{"formula": "α-NaFeO2-type potassium bismuth sulfide", "xc": "PBE", "unit cell volume (hexagonal axes) [Å³]": 334.5, "number of formula units Z": 3, "volume per atom [Å³]": 27.87}
{"formula": "C6H8Cl4N4Pt", "sg": "C2/c", "xc": "r2SCAN+rVV10", "unit cell volume [Å³]": 1162, "number of atoms in the cell": 92, "volume per atom [Å³]": 12.63}
{"formula": "Bi4O7", "sg": "P21", "xc": "r2SCAN", "unit cell volume (22 atoms) [Å³]": 346.3}
{"formula": "MgS", "sg": "P4/nmm", "xc": "MACE-MPA-0+D3(BJ) (machine-learned potential)", "remark": "doubtful: it relaxed to a cell whose proportions differ from the given one's by over 8%", "cell volume V [Å³]": 74.33, "number of formula units Z": 2}